Q: What does GGA-PBE give for SrZn2Sb2 (space group P-3m1, no. 164)?
A: The unit-cell volume (5 atoms) is 138.7 Å³ and the volume per atom is 27.75 Å³.

Q: What does PBEsol+SOC give for AgH2N (space group I-4, no. 82)?
A: The cell volume V is 352.5 Å³ and the number of atoms in the cell is 32.

Task: estimate the r²SCAN result for LiNa2BN2 (space group I4/mmm, no. 139).
Answer: unit cell volume (12 atoms) 159.7 Å³ and volume per atom 13.31 Å³

Task: estimate the MACE-MPA-0 (machine-learned potential) result for ZrPtZn2 (space group Cmcm, no. 63) (remark: doubtful: it relaxed to a cell whose proportions differ from the given one's by over 8%).
Answer: conventional cell volume 272.5 Å³, number of formula units Z 4 and volume per atom 17.03 Å³

Task: estimate the PET-OMat-S (machine-learned potential) result for cubic perovskite CsCdF3 (space group Pm-3m, no. 221).
Answer: unit cell volume (5 atoms) 94.90 Å³ and volume per atom 18.98 Å³

Q: What does SevenNet-0 (machine-learned potential) give for LaAuOS (space group Cmme, no. 67)?
A: The volume of the conventional unit cell is 313.5 Å³ and the number of formula units Z is 4.

Task: estimate the r²SCAN+rVV10 result for Bi2AlS4Cl (space group C2/m, no. 12).
Answer: unit cell volume (Z = 2) 357.0 Å³

Task: estimate the revPBE result for Pb2SSe (space group R-3m).
Answer: conventional cell volume (hexagonal axes, 12 atoms) 355.0 Å³

Q: What does MACE-MPA-0 (machine-learned potential) give for cubic LaAlO3 (space group Pm-3m)?
A: The unit cell volume (Z = 1) is 55.51 Å³ and the volume per atom is 11.10 Å³.

Q: What does BLYP give for full-Heusler Co2FeGa?
A: The unit cell volume is 195.8 Å³ and the number of atoms in the cell is 16.

Task: estimate the r²SCAN result for ScGa3Al2N6 (space group Cm, no. 8).
Answer: volume of the unit cell 277.6 Å³ and number of formula units Z 2

Q: What does r²SCAN give for Ta3Mo2 (space group R-3m, no. 166)?
A: The volume of the conventional unit cell (hexagonal axes, Z = 3) is 253.9 Å³.

Q: What does MACE-MPA-0 (machine-learned potential) give for CoNiSi4 (space group Pmmn, no. 59)?
A: The cell volume V (Z = 2) is 157.8 Å³.

Task: estimate the PBE+D3(BJ) result for Sc2Se3 (space group R-3m).
Answer: cell volume V (hexagonal axes) 349.2 Å³ and number of atoms in the cell 15

Q: What does r²SCAN+rVV10 give for MgGaAlTe4 (space group I-4, no. 82)?
A: The unit cell volume (Z = 2) is 449.8 Å³.

Q: What does r²SCAN+rVV10 give for In5Te4Se4 (space group P2/m, no. 10)?
A: The unit cell volume is 404.3 Å³ and the number of formula units Z is 1.

Q: What does r²SCAN+SOC give for Ta2Al (space group I4/mmm, no. 139)?
A: The cell volume V is 103.6 Å³ and the number of formula units Z is 2.

Q: What does PET-MAD-S 1.6+D3(BJ) (machine-learned potential) give for FrAgS (space group Cmcm, no. 63)?
A: The unit cell volume (Z = 4) is 451.2 Å³.

Q: What does MACE-MPA-0+D3(BJ) (machine-learned potential) give for Ba3ZrHf2O9 (space group Cmmm, no. 65)?
A: The cell volume is 444.4 Å³, the number of atoms in the cell is 30 and the volume per atom is 14.81 Å³.

Task: estimate the PET-MAD-S 1.6 (machine-learned potential) result for Ba2SrSb2 (space group P-3m1, no. 164).
Answer: unit cell volume (Z = 1) 214.3 Å³

Task: estimate the GGA-PBEsol result for HfRuGa (space group P-62m, no. 189).
Answer: unit cell volume (Z = 3) 142.2 Å³

Q: What does SevenNet-l3i5 (machine-learned potential) give for Ag4SO (space group P-43m)?
A: The unit-cell volume (6 atoms) is 135.2 Å³.

Task: estimate the r²SCAN+rVV10 result for C5HN9O4 (space group P21/c, no. 14).
Answer: cell volume V 877.8 Å³ and number of atoms in the cell 76

Q: What does PET-MAD-S 1.6 (machine-learned potential) give for KAgLa2Cd2F12 (space group P-6, no. 174)?
A: The volume of the conventional unit cell is 247.7 Å³ and the number of formula units Z is 1.

Task: estimate the revPBE result for hP12-WB2 (space group P63/mmc).
Answer: cell volume V 112.0 Å³, number of atoms in the cell 12 and volume per atom 9.330 Å³

Q: What does PET-OMat-S (machine-learned potential) give for Pu3Ga (space group P4mm, no. 99)?
A: The cell volume V is 83.72 Å³, the number of formula units Z is 1 and the volume per atom is 20.93 Å³.

Q: What does GGA-PBEsol give for KNbS3 (space group R3m, no. 160)?
A: The unit cell volume (hexagonal axes) is 342.9 Å³ and the number of atoms in the cell is 15.

Q: What does GGA-PBEsol give for Ca2MgWO6 (space group P21/c, no. 14)?
A: The cell volume (Z = 2) is 229.5 Å³.

Q: What does MS-PBEl give for antipolar orthorhombic HfO2?
A: The unit cell volume is 264.8 Å³ and the number of formula units Z is 8.

Task: estimate the PET-MAD-S 1.6 (machine-learned potential) result for Ni3Sn (space group I4/mmm, no. 139).
Answer: unit cell volume (Z = 2) 100.2 Å³ and volume per atom 12.53 Å³

Task: estimate the GGA-PBEsol result for rock-salt AlSb (space group Fm-3m).
Answer: cell volume V 184.4 Å³ and number of formula units Z 4

Q: What does r²SCAN give for Rb2TlPaF8 (space group I-4m2, no. 119)?
A: The cell volume V is 464.9 Å³ and the number of atoms in the cell is 24.